## fcc Co
RPBE results
cell volume V (4 atoms): 44.90 Å³

## RbMn4F13 (I-4)
PBE+U results
unit cell volume: 568.4 Å³
number of formula units Z: 2

## InSe2 (P-3m1)
HISS results
unit-cell volume: 71.05 Å³
number of formula units Z: 1

## YTaN2 (P63/mmc)
r²SCAN results
volume of the unit cell: 96.43 Å³
number of atoms in the cell: 8

## IrO2 (Pa-3)
PET-OMat-S (machine-learned potential) results
unit-cell volume (Z = 4): 119.9 Å³

## Hf3ZrN2Te2 (P3m1)
r²SCAN results
unit cell volume: 138.2 Å³
number of formula units Z: 1

## YTa2Ge2 (I4/mmm)
GGA-PBEsol results
unit-cell volume (Z = 2): 189.7 Å³

## Cu16HgZn7Ge8S32 (P-42m)
r2SCANh results
volume of the unit cell: 1196 Å³
number of formula units Z: 1
volume per atom: 18.69 Å³

## Hg5TeSe4 (I-4)
r²SCAN results
conventional cell volume: 613.0 Å³
number of formula units Z: 2

## W4ReS9Te (Cm)
r2SCAN+D3(BJ) results
volume of the unit cell: 567.8 Å³
number of atoms in the cell: 30
volume per atom: 18.93 Å³

## SrGa2 (P6/mmm)
TPSS results
volume of the conventional unit cell (Z = 1): 77.19 Å³
volume per atom: 25.73 Å³

## TaRu3 (Pm-3m)
GGA-PBEsol results
volume of the unit cell (4 atoms): 57.28 Å³

## In3GaAs4 (P-43m)
LDA results
unit-cell volume: 209.9 Å³
number of formula units Z: 1
volume per atom: 26.24 Å³

## TiCu2Ge (P4/mmm)
SevenNet-l3i5 (machine-learned potential) results
unit cell volume: 55.68 Å³
number of atoms in the cell: 4

## Sc6SiTe5 (C2/m)
r²SCAN results
unit cell volume: 596.4 Å³
number of formula units Z: 2

## ordered Sn0.5Si0.5C (Cm)
GGA-PBEsol results
unit-cell volume: 307.9 Å³
number of atoms in the cell: 24

## Co2Pt3Ni4 (C2/m)
EAM (force field) results
unit cell volume: 215.0 Å³
number of atoms in the cell: 18

## sursassite Mn2Al3Si3O11(OH)3
vdW-DF3-opt2 results
unit cell volume (Z = 2): 457.5 Å³

## KCdFBrCl (Pm)
r²SCAN results
unit cell volume: 272.0 Å³
number of formula units Z: 2

## Au2CuSnTe4 (I-42m)
HSE06 results
unit cell volume (16 atoms): 485.6 Å³

## CdInGaSe4 (I-4)
revPBE results
cell volume: 417.4 Å³
number of atoms in the cell: 14

## Ca2Ag (Pnma)
PET-OMAD-S (machine-learned potential) results
unit cell volume: 382.4 Å³
number of atoms in the cell: 12
volume per atom: 31.86 Å³

## Sn (Pbam)
GFN1-xTB (tight binding) results
cell volume (16 atoms): 573.1 Å³
volume per atom: 35.82 Å³

## Hf2Co3Ge (P63/mmc)
GGA-PBEsol results
volume of the unit cell (Z = 2): 162.6 Å³

## PtPd3 (Cmmm)
PET-MAD-S 1.6 (machine-learned potential) results
volume of the unit cell (8 atoms): 119.9 Å³
volume per atom: 14.98 Å³

## K2PtH4 (P42/mnm)
r²SCAN results
cell volume V (14 atoms): 252.7 Å³

## CuScS2 (I-42d)
r²SCAN results
volume of the conventional unit cell (16 atoms): 333.9 Å³

## Th3P4-type Ti3N4
LDA results
unit cell volume: 236.8 Å³
number of formula units Z: 4

## InGa2AlP3Sb (Cm)
GGA-PBEsol results
unit cell volume: 374.6 Å³
number of atoms in the cell: 16

## ZrTa3N4 (Pm-3m)
r²SCAN results
cell volume V (8 atoms): 87.52 Å³

## La4Ag8Mg3In (Pm-3m)
PET-MAD-S 1.6 (machine-learned potential) results
volume of the unit cell (Z = 1): 376.6 Å³

## ScO2 (P-1)
HSE06 results
unit cell volume: 99.02 Å³
number of formula units Z: 3
volume per atom: 11.00 Å³